Simulation summary

When LiCm2IrO6 (space group P21/c) is calculated with r²SCAN, the total magnetic moment is 12 μB per formula unit, the saturation magnetization is 1.18 T and the spin polarization of the density of states at the Fermi level is 100 %.